r²SCAN+rVV10 predicts that monoclinic Sb3Se2 [C2/m, no. 12] has a magnetic moment per formula unit of 0.00 μB.